DFT results

Task: estimate the PET-MAD result for intermetallic RuAl2(001) (I4/mmm).
Answer: non-dissociative CO adsorption energy for structures optimised and evaluated with a machine-learning interatomic potential -1.23 eV